Simulation summary

At the r2SCAN level, cubic YZr3Ir2 in Fd-3m shows a B0 of 111 GPa. According to r2SCAN, orthorhombic BaCuCrS3 in Cmcm has a B0 of 68 GPa. At the HSE06 level, cubic MgHfIrIn in F-43m shows a B0 of 148 GPa. According to r2SCAN, Li7Nb12O24 in P-1 has a B0 of 124 GPa. According to PBEsol, LiZn2InSe4 in I-42m has a B0 of 48 GPa. At the MACE-MPA-0 (machine-learned potential) level, tetragonal ordered Mg0.5Cd0.5O in I-42d shows a B0 of 97 GPa. At the r2SCAN level, C15 CeOs2 shows a B0 of 220 GPa. According to PBEsol, tetragonal NaBaTi2O6 in P4/mmm has a B0 of 169 GPa. At the r2SCAN level, monoclinic La2OTe2 in P21/c shows a B0 of 40 GPa. At the r2SCAN level, PdCuAuGa in Pmmm shows a B0 of 158 GPa. According to r2SCAN, hexagonal La(OH)3 has a B0 of 64 GPa. According to r2SCAN, tetragonal W2Ir9Pd in P4/mmm has a B0 of 350 GPa. At the r2SCAN+U level, Ti2TaO6 in C2/m shows a B0 of 246 GPa. As measured, PbWO4 (I41/a) has a bulk modulus of 67 GPa. According to r2SCAN, scheelite-type PbWO4 in I41/a has a B0 of 76 GPa. At the r2SCAN level, tetragonal AlPd6Te in P4/mmm shows a B0 of 160 GPa. At the r2SCAN level, orthorhombic Zr3PdPt2Zn2Al in Amm2 shows a B0 of 155 GPa. At the r2SCAN level, LaRhPtSi2 in P4/nmm shows a B0 of 153 GPa. According to r2SCAN, orthorhombic Zn2NBr in Pna21 has a B0 of 50 GPa. According to r2SCAN, Bi2Mg4O9 in P-3c1 has a B0 of 141 GPa. According to HSE06, cubic FeAu7 in Fm-3m (remark: not the ground state) has a B0 of 125 GPa. According to r2SCAN+U, monoclinic CuTi2O2(PO4)2 in P21/c has a B0 of 118 GPa. At the PBEsol level, rhombohedral ZnInAsSe in R3m shows a B0 of 58 GPa. According to r2SCAN, tetragonal AgAlSnS4 in I-4 has a B0 of 36 GPa. At the r2SCAN level, trigonal NaZr3Te6 in P-3m1 shows a B0 of 25 GPa. At the PBEsol level, tetragonal Ca2GaSn in P4/mmm shows a B0 of 41 GPa. According to r2SCAN+U, tetragonal Ca2W2O7 in I41/a has a B0 of 155 GPa. According to r2SCAN, rhombohedral La3Pd7Au2 in R-3m has a B0 of 122 GPa. According to r2SCAN+rVV10, orthorhombic CuBi in Pmma has a B0 of 48 GPa. At the r2SCAN level, cubic ScHfFe4 in F-43m shows a B0 of 138 GPa. According to PET-OMAD-S (machine-learned potential), tetragonal Zn2GeSiN4 in I-4 has a B0 of 189 GPa. At the r2SCAN+rVV10 level, tetragonal CuSnIrS4 in P4122 shows a B0 of 102 GPa. According to r2SCAN, hexagonal CeIrSn in P-62m has a B0 of 124 GPa.